At the r²SCAN+rVV10 level, RbKSnSe2S (space group P-1) shows a theoretical electronic band gap of 2.20 eV.
According to DFT-r2SCAN, Mg8In2Ga (space group Immm) has a ħω_p (intraband, unscreened) of 5.18 eV, a minimum principal-axis bare plasma energy ħω_p,min of 5.03 eV, a lowest plasmon frequency of 11.54 eV, a plasmonic quality factor −ε1/ε2 at 633 nm of 0.70, an αs (opaque sample) of 25 % and a light transmittance τv of a 10 nm layer of 10 %.
According to EAM (force field), Co5Ni (space group Cmmm) (+1.6% strain along [100], no Poisson relaxation) has a ΔE vs. the undeformed cell of 2.058 meV per atom and an applied uniaxial stress (σ > 0 for tension) of 3.357 GPa.
At the DFT-r2SCAN level, NiCd2Zn3O6 (space group R3) shows a lowest zone-centre optic mode frequency (negative when imaginary) of 63.63 cm⁻¹.